First-principles data

Formula & Space group & Theory & DOS at EF with SOC [per eV per atom] \\
\hline
Zn₂Pt₆Pd & C2/m, #12 & r2SCAN & 0.89 \\
Cu₂Ba₂SbO₆ & C2/m, #12 & r2SCAN & 0.38 \\
PdTiSb & P-62m, #189 & r2SCAN & 0.12 \\
Sr2Rh2Sn3 & C2/m & r2SCAN & 0.47 \\